Calculated properties

## Ni3Ag2As [R-3m]
DFT-PBEsol results
bulk modulus B: 165 GPa

## GaAsF6 [R-3]
r2SCAN+rVV10 results
ΔHf: -2.21 eV/atom

## ZrNa2Ge2O7 [P-1]
DFT-r2SCAN results
B/G ratio: 2.13
P-wave velocity VP: 5.66 km/s
transverse acoustic velocity: 3.04 km/s
mean sound speed: 3.40 km/s
Debye temperature TD: 425 K
minimal lattice thermal conductivity (k_min): 1.2 W/(m K)

## Bi2O2S [I4/mmm], conduction-band electrons
r2SCAN + spin-orbit coupling results
remark: The undoped crystal's own electrons and holes change the coefficient by 10 μV/K or more up to 10¹⁸ per cm³ at 900 K, and the second set's often at heavier doping and lower temperature too. Those values hang on the gap, and on giving electrons and holes the same relaxation time. r2SCAN usually makes a gap too narrow. HSE06 gives these bands a gap of 1.27 eV
thermoelectric power (TEP) at 900 K with doping of 1e+18 per cubic centimetre: -376 μV K⁻¹
thermoelectric power (TEP) at 900 K with doping of 1e+19 per cubic centimetre: -281 μV K⁻¹
thermoelectric power (TEP) at 900 K with doping of 1e+20 per cubic centimetre: -139 μV K⁻¹